DFT results

- Ni8AgIn3 (P-6m2): PET-OMat-S (machine-learned potential) unit-cell volume (Z = 1) 165.7 Å³
- ZrMn6Ga2Ge4 (P6/mmm): r2SCAN unit-cell volume 185.4 Å³, number of atoms in the cell 13
- TaNb3Mo4 (Pmmm): PBEsol unit-cell volume 130.4 Å³, number of atoms in the cell 8
- MoAg (P21/m): r2SCAN unit-cell volume (4 atoms) 65.87 Å³, volume per atom 16.47 Å³
- AgHgPSe4 (Pc): PET-OMAD-S+D3(BJ) (machine-learned potential) unit-cell volume 316.4 Å³, number of atoms in the cell 14, volume per atom 22.60 Å³
- InTe (Fm-3m): r²SCAN+D4 unit-cell volume 238.4 Å³, number of atoms in the cell 8
- Y3NiZn3Ge2 (P-62m): r2SCAN unit-cell volume 170.1 Å³, number of formula units Z 1
- Fe9Si (P63/mmc): r2SCAN unit-cell volume 235.4 Å³, number of formula units Z 2, volume per atom 11.77 Å³